Simulation summary

r²SCAN run on monoclinic MnAsO4 in C2/c, no. 15 finished: density = 4.56 g cm⁻³, formation energy with respect to competing phases = 7 meV atom⁻¹, cohesive energy of the solid = 4.55 eV per atom
phonons alone in r2SCAN, at 300 K run on tetragonal TaBeB in I41md, no. 109 finished: electron mean free path λ at room temperature (r2SCAN) = 73.1 nm
vdW-DF run on fcc Ca, +4.5% [001]/[110] shear strain finished: average DOS within approximately ±0.2 eV of the Fermi level = 1.170 states/eV per atom, unscreened plasma energy averaged over polarisation directions = 4.280 eV, orientation-averaged ρλ product = 13.39 10⁻¹⁶ Ω m², strain-induced change in total energy = 4.670 meV atom⁻¹, τ_shear = 0.827 GPa
anisotropic Eliashberg theory in r2SCAN run on cubic Cu2In in Fd-3m, no. 227 finished: anisotropic Eliashberg T_c (r2SCAN) = 0.0 K
HSE06 run on monoclinic CsAsO2 in C2/m, no. 12 finished: computed electronic band gap = 3.06 eV
GGA-PBEsol run on rock-salt MgSe in Fm-3m, no. 225 finished: computed E_g (direct) = 2.514 eV [measured: MgSe (zinc blende, F-43m): band gap = 4.05 eV (300 K)]
PET-OMAD-S (machine-learned potential) run on In2PAs in P3m1 finished: Voigt–Reuss–Hill shear modulus = 26.98 GPa, Young's modulus (Voigt–Reuss–Hill average) = 70.22 GPa, elastic constant C11 = 96.31 GPa, elastic constant C12 = 44.51 GPa, elastic constant C13 = 34.01 GPa, elastic constant C33 = 112.1 GPa
GGA-PBEsol run on tetragonal Sc2BiSb in P4/mmm, no. 123 (remark: doubtful: the k-mesh, or the interpolation on it, may be too coarse) finished: average linear thermal expansion coefficient at room temperature = 11.62 10⁻⁶/K, average Grüneisen parameter at room temperature = 1.520
r2SCAN+U+rVV10 run on NaMnO2 in Pmmn finished: density = 4.29 g cm⁻³, formation energy with respect to competing phases = -65 meV atom⁻¹ [measured: density = 4.2 g/cm³ (β)]
r2SCAN+rVV10 run on monoclinic SrLaHg2As3 in P21/m, no. 11 finished: density = 7.55 g cm⁻³, cohesive energy of the solid = 3.28 eV per atom, D(E_F) = 0.02 per eV per atom
HSE06 run on K3NaGe4 in Cmcm finished: computed electronic band gap = 1.26 eV
r2SCAN+U run on orthorhombic Ni2O3 in Pbcn, no. 60 finished: total magnetic moment per atom = 0.40 μB per atom